Calculated properties

* Pb2GeSiP4 (space group I-4): optB88-vdW atomic volume 23.6 A^3/atom
* monoclinic Co2Ni8Ge (space group C2/m): r2SCAN atomic volume 10.8 A^3/atom
* cubic HfRhIrIn (space group F-43m): r2SCAN atomic volume 16.9 A^3/atom
* rhombohedral NbMo6 (space group R-3m): r2SCAN atomic volume 15.9 A^3/atom